C₄H₂₀MnN₄O₁₈V₆ in No. 2 | r²SCAN+U+rVV10 shifted to the HSE06 gap | refractive index in the long-wavelength limit 1.94 | ε∞ 3.77 | index of refraction n for 589 nm light 2.02 | long-wavelength birefringence 0.119 | birefringence Δn at 589 nm 0.160 | Vd 14
FeHf₆Sn₂ in No. 189 | DFT-r2SCAN | maximum ρλ over the transport axes 39.8 ×10⁻¹⁶ Ω m² | current spin polarization 16 %
Zn2AuAlS4 in I-42m | DD-RSH-CAM with spin-orbit coupling | calculated energy band gap 3.05 eV
CuGeIr₃NaSb₂SnTa₃ in No. 160, pair: Ge Sn | a learned potential, in random cells that it relaxed and DFT didn't | MLIP ordering energy (MLIP-relaxed cells, no DFT relaxation) -3 meV/atom
β-Ga2O3 in C2/m, C on O's site next to Fe on Ga's site | DFT-HSE06 | net spin magnetic moment ms at defect charge +3 4 μ_B | net spin magnetic moment ms at defect charge +1 4 μ_B | net spin magnetic moment ms at defect charge 0 5 μ_B | net spin magnetic moment ms at defect charge -1 4 μ_B
CaSb₂Te₄ in No. 166 | r²SCAN+rVV10 | E_vac − E_CBM (monolayer) 4.09 eV | monolayer thickness between outermost atomic centers 11.11 Å | relaxation strain of the exfoliated layer -0.4 % | interlayer distance in the bulk crystal 14.12 Å | min. interlayer contact length 3.93 Å
V4P2N in Pbam | DFT-r2SCAN (remark: metallic, and in good metals electrons carry most of the heat) | B/G ratio 1.70 | speed of sound (longitudinal) 8.05 km s⁻¹ | shear sound velocity 4.62 km s⁻¹ | vm 5.13 km s⁻¹ | T_Debye 671 K | minimum lattice contribution to the thermal conductivity 1.9 W/m-K
CsMgNpTe3 in Cmcm | r²SCAN+rVV10 | Np atomic magnetic moment μ(Np) 3.86 μ_B